DFT results

Zr2NiZnAl2 [C2/m]; PBEsol; cell volume V 197.6 Å³; number of formula units Z 2; volume per atom 16.47 Å³
melilite-type dicalcium magnesium disilicate; r²SCAN; unit cell volume (24 atoms) 304.6 Å³
Pb5SnS5Te [P3m1, No. 156]; r²SCAN; volume of the conventional unit cell (12 atoms) 348.3 Å³
CsRbTcI6 [P312, No. 149]; r2SCAN+rVV10; volume of the unit cell 453.2 Å³; number of formula units Z 1
Hf2SeS3 [P3m1, No. 156]; LDA; conventional cell volume 128.2 Å³; number of formula units Z 1
Ag2SnTiS4 [Pmn21, No. 31]; r²SCAN; unit cell volume (Z = 2) 382.7 Å³
CaAl3BO7 [C2, No. 5]; HSE06; volume of the unit cell 547.2 Å³; number of formula units Z 4
LiAlTe2 (lithium aluminum ditelluride) [R3m, No. 160]; r2SCAN+D3; cell volume V (hexagonal axes, Z = 3) 346.8 Å³; volume per atom 28.90 Å³